Computed values

| formula | space group | functional | result |
|---|---|---|---|
| Zr2Si | I4/mcm | PBEsol | entropy at 298.15 K 83.10 J/(mol K) |
| BaCuSb | P-6m2 | PBEsol | entropy at 298.15 K 132.33 J/(mol K) |
| ordered AlAs₀.₂₅P₀.₇₅ | P3m1 | PBEsol | entropy at 298.15 K 46.24 J/(mol K) |
| PdCuSb₂ (palladium copper antimonide) | P-3m1 | PET-OMAD-S (machine-learned potential) | entropy at 298.15 K 165.80 J/(mol K) |
| SnHgS₂ (tin mercury sulfide) | R3m | r2SCAN | entropy at 298.15 K 177.48 J/(mol K) |
| SrAl2P2 | P63/mmc | PBEsol | entropy at 298.15 K 132.20 J/(mol K) |
| Mg₂SrS₃ (magnesium strontium sulfide) | P-3m1 | PBEsol | entropy at 298.15 K 172.92 J/(mol K); average high-frequency dielectric constant 5.482; direction-averaged n(0) 2.341; ne − no 0.028 |
| PtB | P-3m1 | r2SCAN | entropy at 298.15 K 48.44 J/(mol K) |